Simulation summary

| crystal | space group | method | polycrystalline shear modulus in the Voigt-Reuss-Hill approximation [GPa] | modulus of elasticity (Hill average) [GPa] | stiffness matrix element C11 [GPa] | stiffness matrix element C12 [GPa] | stiffness matrix element C13 [GPa] | stiffness matrix element C33 [GPa] |
|---|---|---|---|---|---|---|---|---|
| ordered Mg0.2Zn0.8Se | I-4 | SevenNet-l3i5 (machine-learned potential) | 18.48 | 49.76 | 73.76 | 40.88 | 46.75 | 68.52 |